DFT (r2SCAN) gives Y2ZrCo9 (R-3m) an enthalpy of formation of -0.07 eV per atom.
r2SCAN+U predicts that Ba10HgPtV6O24 (P-6, No. 174) has an enthalpy of formation of -2.83 eV per atom.
hybrid DFT (HSE06) gives Sc3LiIn3Si2 (P-62m, No. 189) an enthalpy of formation of -0.47 eV per atom.
r2SCAN+rVV10 predicts that C8H7FO3 (C2, No. 5) has an enthalpy of formation of -0.46 eV per atom.